Calculated properties

Hf2SnC MAX phase | LAK | formation energy: -0.68 eV/atom
pyrochlore Gd2Ir2O7 | r²SCAN | magnetization M: 1.45 μ_B/atom
Hf3GeO8 (space group I-42m, no. 121), substitutional vanadium impurity at the Hf site, crystallographic site 4d, (x, y, z) = (0, 0.5, 0.25) | HSE | E(+1/0) - E_VBM: 2.02 eV | E_CBM - E(+1/0): 4.36 eV | E(0/-1) - E_VBM: 2.74 eV | E_CBM - E(0/-1): 3.64 eV | E(-1/-2) - E_VBM: 4.91 eV | E_CBM - E(-1/-2): 1.48 eV
Hf14.6Si11.8Al8.3O65.3 glass | r2SCAN+rVV10 (remark: a learned potential made the glass) | density: 5.51 g/cm3
B2 CoAl (space group Pm-3m), +1% biaxial strain in the (111) plane | MACE-MPA-0 (machine-learned potential) | lowest optical-branch frequency at the BZ center (negative for an imaginary mode): 270.6 cm-1
MgHf2 (space group I4/mmm) | r²SCAN | G-modulus: 46.5 GPa | Young's modulus E: 115 GPa | Poisson's ratio ν: 0.23 | density: 9.31 g/cm3 | bulk modulus: 71.3 GPa | AU: 1.8
half-Heusler ScPdSb | r²SCAN | K0: 109 GPa
BaCaCu (space group P4/nmm, no. 129), using the BaCaZn cell parameters | r2SCAN+SOC | DOS near EF (about ±0.2 eV): 0.952 states/eV per atom
Nb4AlC3 MAX phase, Sn_Al, Sn doping level: 12.5% | HSE | DOS near EF (about ±0.4 eV): 0.259 states/eV per atom
AgAuNb2S4 (space group P-3m1, no. 164) | r²SCAN | wavelength of the dip in reflectivity: 470 nm | dip reflectivity R_dip: 28 %
Na2ZnRhO4 (space group P2/m) | HSE | theoretical band gap: 0.51 eV
Ni3Bi2Se2 (space group R-3m) | r²SCAN | unscreened free-electron (Drude) plasma energy: 4.78 eV | unscreened plasma energy (minimum over polarisation directions): 4.71 eV | lowest plasmon energy: 18.52 eV | percentage of solar radiation absorbed by an opaque slab: 41 % | fraction of daylight transmitted by a 10-nm-thick film: 19 % | energy width ΔE of the hyperbolic window: 0.00 eV